Calculated properties

Calculations on EuZn2Ge2 (I4/mmm) with GGA-PBE yield a conventional cell volume (Z = 2) of 200.5 Å³ and a volume per atom of 20.05 Å³.

Calculations on In4AlSbAs4 (P1) with GGA-PBE yield a conventional cell volume (10 atoms) of 295.4 Å³ and a volume per atom of 29.54 Å³.

With HISS, we obtain for Sn5Ge2Pb3 (Imm2) a conventional cell volume (Z = 2) of 672.1 Å³.

With r²SCAN, we obtain for Cd8Zn3OsTe12 (P1) a conventional cell volume (24 atoms) of 785.3 Å³ and a volume per atom of 32.72 Å³.

With GGA-PBEsol, we obtain for Ba2SiGeF12 (C2/m) a conventional cell volume (32 atoms) of 430.4 Å³.

Calculations on Ba4Ag3Ge20 (Pm-3n) with GGA-PBE yield a conventional cell volume (54 atoms) of 1331 Å³.

With SevenNet-l3i5 (machine-learned potential), we obtain for Ti2PBr (P-6m2) a conventional cell volume of 66.57 Å³ and a number of atoms in the cell of 4.

With r²SCAN, we obtain for Sr8Pt2Au (C2/m) a conventional cell volume of 900.5 Å³, a number of atoms in the cell of 22 and a volume per atom of 40.93 Å³.

With r²SCAN, we obtain for Hf3SiO8 (I-42m) a conventional cell volume (Z = 2) of 253.3 Å³.

With r²SCAN, we obtain for Hf2BeP2 (P63/mmc) a conventional cell volume of 150.7 Å³ and a number of formula units Z of 2.

With GGA-PBEsol, we obtain for Ti5WGe2Si2 (Cmmm) a conventional cell volume of 299.3 Å³ and a number of atoms in the cell of 20.

Calculations on CsLa2Cl7 (Cmcm) with r2SCAN+rVV10 yield a conventional cell volume of 2386 Å³ and a number of formula units Z of 8.

With r2SCAN+rVV10, we obtain for CoC6H2O4N2·4H2O (P-1) a conventional cell volume of 241.9 Å³ and a number of atoms in the cell of 27.

Calculations on rhombohedral BiAlO3 with GGA-PBE yield a conventional cell volume (hexagonal axes) of 342.7 Å³ and a number of formula units Z of 6.

With r²SCAN, we obtain for ScAlGa (I4/mmm) a conventional cell volume of 218.5 Å³, a number of atoms in the cell of 12 and a volume per atom of 18.21 Å³.

Calculations on matlockite (PbFCl) (P4/nmm) with SevenNet-l3i5 (machine-learned potential) yield a conventional cell volume (Z = 2) of 126.7 Å³.

With PET-OMAD-S (machine-learned potential), we obtain for NaKPdH2 (I4mm) a conventional cell volume of 179.3 Å³ and a number of formula units Z of 2.

With r²SCAN, we obtain for LaNiGe3 (I4mm) a conventional cell volume (Z = 2) of 187.9 Å³.

Calculations on Mg2HfO4 (C2/m) with PET-OMAD-S (machine-learned potential) yield a conventional cell volume (14 atoms) of 177.8 Å³.

With GGA-PBEsol, we obtain for Cr2AlC MAX phase (P63/mmc) a conventional cell volume of 86.24 Å³, a number of atoms in the cell of 8 and a volume per atom of 10.78 Å³.

Calculations on Rh6IrPt4 (C2/m) with r²SCAN yield a conventional cell volume (Z = 2) of 315.3 Å³ and a volume per atom of 14.33 Å³.

With GGA-PBEsol, we obtain for ScInAlN3 (P3m1) a conventional cell volume of 64.25 Å³ and a number of atoms in the cell of 6.

With r2SCAN+U, we obtain for CsMn2F6 (Fd-3m) a conventional cell volume of 1189 Å³, a number of atoms in the cell of 72 and a volume per atom of 16.52 Å³.

With revPBE+D3, we obtain for famatinite-type Cu3SbSe4 a conventional cell volume of 350.7 Å³ and a number of atoms in the cell of 16.